Computed values

Within PBEsol, BePb4SSe4 [I4/m] is found to have a volume of the unit cell of 504.3 Å³ and a number of formula units Z of 2.
Within PBE, YTiIr [P4/nmm] is found to have a volume of the unit cell (6 atoms) of 126.8 Å³.
perovskite KTaO3 was studied in PW91, where its volume of the unit cell equals 65.13 Å³ and its number of formula units Z equals 1.
Within AM05, Pb2HfZrO6 [R3m] is found to have a volume of the unit cell (hexagonal axes) of 431.1 Å³ and a number of atoms in the cell of 30.
NbWNO7 [Imm2] was studied in r2SCAN+D4, where its volume of the unit cell equals 243.2 Å³ and its number of atoms in the cell equals 20.
BaSe3 [C2/m] was studied in r2SCAN, where its volume of the unit cell (Z = 2) equals 236.6 Å³ and its volume per atom equals 29.57 Å³.
Mg3MoO6 [R3] was studied in r2SCAN, where its volume of the unit cell (hexagonal axes, Z = 3) equals 314.1 Å³.
In3GaAs2Sb2 [Cm] was studied in LDA, where its volume of the unit cell equals 466.2 Å³ and its number of atoms in the cell equals 16.